Calculated properties

K2OsO2Br4 (I4/mmm) | r2SCAN+D3(BJ)-ATM | cell volume: 474.6 Å³ | number of formula units Z: 2 | volume per atom: 26.37 Å³
TiPtSi2 (Pmn21) | DFT (r2SCAN) | cell volume V: 115.0 Å³ | number of atoms in the cell: 8
wurtzite gallium arsenide | DFT (r2SCAN) | unit cell volume: 90.99 Å³ | number of formula units Z: 2 | volume per atom: 22.75 Å³
LiICl2 (R-3m) | PBE+D3(BJ) | conventional cell volume (hexagonal axes, Z = 3): 372.1 Å³ | volume per atom: 31.01 Å³
Pt2CuAl (I-4m2) | PET-MAD-S 1.6 (machine-learned potential) | unit cell volume: 112.7 Å³ | number of atoms in the cell: 8
GaAl3N4 (Pmn21) | DFT (r2SCAN) | unit cell volume: 170.4 Å³ | number of formula units Z: 2 | volume per atom: 10.65 Å³
B2 CdAu (Pm-3m) | PET-OMat-S (machine-learned potential) | cell volume: 39.00 Å³ | number of formula units Z: 1
ScCsSeTe (Pmm2) | DFT-PBE | cell volume (Z = 1): 177.5 Å³ | volume per atom: 44.37 Å³
CdPbS2 (P3m1) | PET-MAD-S 1.6 (machine-learned potential) | volume of the conventional unit cell (4 atoms): 119.5 Å³
Al2S2Te (I41md) | hybrid DFT (HSE06) | cell volume V: 515.7 Å³ | number of formula units Z: 4
PbSnCu6 (Pmm2) | PET-MAD-S 1.6 (machine-learned potential) | unit cell volume: 117.3 Å³ | number of formula units Z: 1
YPdGa6 (P4/mmm) | DFT-PBEsol | conventional cell volume (8 atoms): 144.4 Å³
rock-salt SrSe (Fm-3m) | LDA+SOC | unit cell volume (Z = 4): 230.9 Å³ | volume per atom: 28.86 Å³
BaAs2Sb (C2/m) | DFT-PBEsol | unit cell volume (Z = 4): 468.8 Å³
barium iron tantalate (Fm-3m) | DFT-PBEsol | conventional cell volume: 531.8 Å³ | number of atoms in the cell: 40
AuTeO4 (P2_1/c) | DFT (r2SCAN) | unit cell volume (Z = 2): 145.4 Å³